At the vdW-DF-cx level, cubic potassium hexaboride (space group Pm-3m) shows a unit cell volume of 74.97 Å³, a number of atoms in the cell of 7 and a volume per atom of 10.71 Å³.